Simulation summary

At the PBEsol, with HSE06's band energies level, Cu$_{2}$CdSiTe$_{2}$S$_{2}$ (C2, no. 5) shows a share of electron resistivity from LA and TA phonon scattering (nearest 5%) of 5 %, an electron momentum scattering time of 92 fs, a μ$_{n}$ from full matrix elements, maximum over axes of 1000 cm2/V·s, an n-type Seebeck coefficient magnitude predicted by that model for 10¹⁸ carriers/cm³ of 250 μV/K, a HSE06 electron DOS effective mass of 0.17 m_e and a weighted electron mobility μ(m*$_{DOS}$/m$_{e}$)^(3/2) of 63 cm2/V·s.